Computed values

WNbS4 in P-6m2
functional: optB88-vdW
unit cell volume (Z = 1): 113.6 Å³

CdRhPdZn in F-43m
functional: HSE06
volume of the conventional unit cell: 243.6 Å³
number of formula units Z: 4

Ag4Zn2Si2Se5S3 in P1
functional: r2SCAN
conventional cell volume (16 atoms): 366.0 Å³

Ti6Mn3TlSn2 in Cmmm
functional: LDA
unit-cell volume (Z = 2): 372.1 Å³

BiMgAu in R-3m
functional: PBEsol
conventional cell volume (hexagonal axes): 441.3 Å³
number of atoms in the cell: 18

Co6Ir2CuRu6 in Cm
functional: PET-OMat-S (machine-learned potential)
remark: not the ground state
conventional cell volume: 381.1 Å³
number of atoms in the cell: 30

Ti4CN3 in R-3m
functional: PET-OMAD-S (machine-learned potential)
unit cell volume (hexagonal axes): 226.1 Å³
number of formula units Z: 3

TaBiSr2O6 in P4/mmm
functional: BLYP
cell volume V: 162.8 Å³
number of atoms in the cell: 10

In2Sc2K3CsO8 in C2/m
functional: r2SCAN
unit-cell volume: 478.0 Å³
number of formula units Z: 2
volume per atom: 14.94 Å³

GaIn2P3 in Imm2
functional: PBE
cell volume V: 296.3 Å³
number of formula units Z: 2

SiC in P-6m2
functional: GFN1-xTB (tight binding)
unit cell volume (2 atoms): 19.55 Å³

antifluorite Mg2Sn in Fm-3m
functional: PBE+D3(BJ)
conventional cell volume (12 atoms): 302.2 Å³

Al2CuAgTe4 in I-4
functional: HSE06+D3
cell volume (16 atoms): 443.5 Å³

LuPrSe3 in Cmcm
functional: r2SCAN0
cell volume (20 atoms): 526.6 Å³

Sn2HgMgSb4 in I-4
functional: LDA
unit cell volume: 1600 Å³
number of formula units Z: 6
volume per atom: 33.32 Å³

GeSi3O8 in P-4
functional: PET-OMAD-S (machine-learned potential)
conventional cell volume: 183.4 Å³
number of atoms in the cell: 12